First-principles data

LiSc2PaSe6 (R3, #146) by r2SCAN+rVV10 -> formation energy relative to the convex hull 67 meV/atom, E_coh 5.00 eV atom⁻¹, crystallographic density Dx 5.30 g/cm^3, SOC-corrected formation energy -1.693 eV atom⁻¹
rhombohedral Ga2O3(01-12)/trigonal SiO2(10-10) heterointerface by r2SCAN+rVV10 with HSE06 band edges -> VBO (Ga2O3 relative to SiO2) 0.586 eV, CBO (Ga2O3 relative to SiO2) -2.64 eV; vs observed: the interface of SiO2 with Ga2O3: valence band offset = 0.43 eV (in size, plasma-enhanced ALD SiO2 film, XPS), conduction band offset = 2.9 eV (SiO2's edge is the higher, single crystal, SiO2 by ALD, XPS Kraut method)
LaRu2Si2N (I4/mmm, #139) by DFT (r2SCAN) -> average Bader volume per La atom 21.1 Å³, average Bader volume per Ru atom 20.6 Å³, average Bader volume per Si atom 9.0 Å³, average Bader volume per N atom 15.8 Å³
WAs (Pnma, #62), +3% biaxial strain in the (001) plane, other dimensions held by DFT (PBEsol) -> DOS within ~0.2 eV of EF 0.487 states/eV per atom, total energy per atom referenced to zero strain 32.94 meV/atom, avg. in-plane stress (+ = tension) 10.04 GPa
Li4BiGaO6 (C2, #5) by DFT (r2SCAN) -> magnitude of the Ga quadrupole coupling constant 2.63 MHz, Ga NQR frequency ν_NQR (highest line) 1.45 MHz
CoUS3 (Pnma) by DFT (r2SCAN) -> N(EF) with SOC 0.33 per eV per atom
Sc2SnS4 (Cmcm, #63) by hybrid DFT (HSE06) -> computed Eg (direct) 1.82 eV, computed band-gap energy (incl. SOC) 1.21 eV, computed smallest direct gap including spin–orbit coupling (SOC) 1.81 eV
La2Au4Zn3Al (P-4m2, #115) by DFT (r2SCAN) -> unscreened Drude plasma energy 4.19 eV, lowest bare plasma energy over all polarisations 3.21 eV, lowest plasmon frequency 11.50 eV, −ε1/ε2 at 633 nm 0.68, solar absorptance of an opaque sample 33 %, visible light transmission (VLT) through a 10 nm film 31 %
Sn2ZrS4Se2 (P3m1, #156) by r2SCAN+D3(BJ) -> frequency of the lowest Γ-point optical mode (negative values denote imaginary frequencies) 21.96 cm^-1
NaUF6 (Fm-3m, #225) by r2SCAN+U -> net magnetization 0.070 T
C12H16FeN6O2S2 (P-1, #2) by hybrid DFT (HSE06) -> computed energy band gap 2.45 eV
IrGa4Al (I4/mcm) by DFT (r2SCAN) -> G 38.6 GPa, tensile modulus 104 GPa, Poisson's ratio (μ) 0.34, crystallographic density Dx 8.30 g/cm^3, inverse volume compressibility 107 GPa, universal anisotropy index A^U 2.6
Ta11Al4(221) surface (P42/mnm, #136) by DFT (r2SCAN) -> surface energy per unit area 2.55 J/m2
ZrSSe/HfS2 bilayer by r2SCAN+rVV10 with HSE06 band edges -> CBO (ZrSSe relative to HfS2) -0.0775 eV
B2 PdAl (Pm-3m, #221) by DFT (r2SCAN) -> formation enthalpy -0.88 eV atom⁻¹; vs observed: PdAl (phase not stated): formation enthalpy = -180 kJ/mol
Co4Ir3 (I4/mmm, #139) by DFT (r2SCAN) -> N(EF) with SOC 0.97 per eV per atom, binding energy per atom relative to free atoms (SOC included) 5.33 eV atom⁻¹
Co8Cu (I4/mmm, #139) by DFT (r2SCAN) -> principal EFG component Vzz at the Cu site -1.10 ×10²¹ V/m², asymmetry parameter η of the Cu EFG tensor 0.00, magnitude of the Cu quadrupole coupling constant 5.84 MHz, Cu NQR frequency ν_NQR (highest line) 2.92 MHz
Ba5Sb3Cl (P63/mcm) by r2SCAN+rVV10 -> computed energy band gap 0.51 eV
Mg6GaGe2 (Immm, #71) by DFT (r2SCAN) -> Ga 4s contribution to N(EF) in states per eV per Ga atom 0.015, Ga 4p contribution to N(EF) in states per eV per Ga atom 1.01, Ge 4s contribution to N(EF) in states per eV per Ge atom 0.008, Ge 4p contribution to N(EF) in states per eV per Ge atom 0.51
Cs4PtS (P4/mmm, #123) by DFT (r2SCAN) -> K/G 2.65, longitudinal elastic wave velocity (vl) 2.18 km s⁻¹, transverse sound velocity 1.09 km s⁻¹, mean acoustic wave velocity 1.22 km s⁻¹, characteristic Debye temperature Θ 102 K, κL,min 0.19 W/(m K)
SrRuGe3 (P63/mmc, #194) by DFT (r2SCAN) -> solar absorptance of an opaque sample 51 %, visible light transmission (VLT) through a 10 nm film 17 %, width of the energy range where the principal components of Re ε differ in sign 0.00 eV, ⟨ε2^inter⟩ (800–2500 nm) 12
Sr2CaIr (Pnma, #62) by DFT (r2SCAN) -> imaginary part of the interband dielectric function at 3 eV 7.9, imaginary part of the interband dielectric function at 5 eV 3.1
CaAu3Ga (I4mm) by DFT (r2SCAN) -> formation enthalpy -0.55 eV atom⁻¹
BaAg2SnSe3S (P1, #1), p-type transport by HSE06+SOC -> (PF/τ)_max (300 K) 2.7 ×10¹⁰ W/(m K² s), (PF/τ)_max (600 K) 7.5 ×10¹⁰ W/(m K² s), (PF/τ)_max (900 K) 13 ×10¹⁰ W/(m K² s)